1. tetragonal BiTl (space group #87): r²SCAN cell volume 524.6 Å³, number of formula units Z 8
2. cubic Pt3PdTi4Si4 (space group #215): LDA cell volume 195.3 Å³, number of formula units Z 1
3. hexagonal Al2Mo (space group #191): PBEsol cell volume 44.56 Å³, number of formula units Z 1
4. LaScGa4 (space group P6/mmm): HSE06 cell volume (6 atoms) 122.0 Å³, volume per atom 20.34 Å³
5. SbCl5 (space group P21/c): r²SCAN+D4 cell volume 1332 Å³, number of formula units Z 8, volume per atom 27.75 Å³
6. orthorhombic Al5Ag3 (space group #25): EAM (force field) cell volume 133.4 Å³, number of atoms in the cell 8
7. orthorhombic Bi3CdMg3Cs (space group #25): PBEsol cell volume 262.1 Å³, number of formula units Z 1
8. monoclinic Si3Ge5 (space group #6): MS2 cell volume (8 atoms) 174.2 Å³, volume per atom 21.77 Å³
9. trigonal GeTaCSn (space group #156): PET-OMat-S (machine-learned potential) cell volume (Z = 3) 238.6 Å³
10. Ni5AuSn6 (space group R-3): SevenNet-l3i5 (machine-learned potential) cell volume (hexagonal axes, Z = 3) 661.2 Å³
11. orthorhombic stannous oxide (space group #19): r²SCAN cell volume (Z = 8) 314.4 Å³
12. cubic double perovskite strontium aluminum tantalate: SevenNet-l3i5 (machine-learned potential) cell volume (40 atoms) 486.1 Å³